When P-6m2 MoC(10-11) on Pnma Ni2Ge(100) is calculated with r2SCAN+rVV10, the separation work is 3.94 J/m², the shortest nearest-neighbor distance across the interface is 1.89 Å and the ΔΦ (MoC relative to Ni2Ge) is -0.796 eV.

When a film of Cu(111) [Fm-3m] on Te2O5(100) [P2_1] is calculated with r2SCAN+rVV10 (remark: this method failed a lab check: work of separation), the separation work is 1.82 J/m².